## Rb2TeS4 (space group P21/c)
r²SCANh results
unit cell volume (28 atoms): 943.3 Å³

## V6TeSe (space group P3)
MACE-MPA-0 (machine-learned potential) results
unit cell volume: 332.8 Å³
number of formula units Z: 3
volume per atom: 13.87 Å³

## orthorhombic InLaO3 (space group Pnma, orthorhombic)
r²SCAN results
unit cell volume (Z = 4): 281.6 Å³
volume per atom: 14.08 Å³

## tetragonal GaRhSr (space group I4/mmm, tetragonal)
r²SCAN+rVV10 results
unit cell volume (12 atoms): 276.4 Å³

## Mg3CdSe4 (space group P-4m2)
PET-OMAD-S (machine-learned potential) results
unit cell volume: 213.2 Å³
number of atoms in the cell: 8
volume per atom: 26.66 Å³

## trigonal Sn2PbSe3 (space group P-3m1, trigonal)
N12 results
unit cell volume: 164.9 Å³
number of formula units Z: 1

## orthorhombic AuPd2As (space group Cmcm, orthorhombic)
r²SCAN results
unit cell volume: 259.7 Å³
number of formula units Z: 4

## monoclinic Pt3TeSe5 (space group Cm, monoclinic)
rev-vdW-DF2 results
unit cell volume (18 atoms): 386.1 Å³

## MgCu3Zn2 (space group P63/mmc)
PET-OMat-S (machine-learned potential) results
unit cell volume: 168.6 Å³
number of formula units Z: 2

## LiRh2Bi (space group Fm-3m)
r²SCAN results
unit cell volume (Z = 4): 249.4 Å³

## ZrSnO4 (space group P2/c)
r²SCANh results
unit cell volume: 145.3 Å³
number of atoms in the cell: 12

## RbLiCdS2 (space group F222)
r²SCAN results
unit cell volume (Z = 4): 488.2 Å³
volume per atom: 24.41 Å³